First-principles data

Q: What does r2SCAN give for Tm4RhAg (space group F-43m)?
A: The unit-cell volume is 2295 Å³ and the number of formula units Z is 16.